{"formula": "CuAu-ordered AlAs2Ga", "sg": "P-4m2", "xc": "GW (G0W0 from r²SCAN)", "calculated least direct gap [eV]": 2.14, "quasiparticle weight at valence top": 0.78, "quasiparticle weight at conduction bottom": 0.79, "calculated band gap with spin-orbit coupling [eV]": 1.99, "calculated least direct gap with spin-orbit coupling [eV]": 2.04}
{"formula": "H6LiRb2Rh", "sg": "P-3m1", "xc": "HSE", "calculated least direct gap [eV]": 4.68, "calculated band gap with spin-orbit coupling [eV]": 4.59}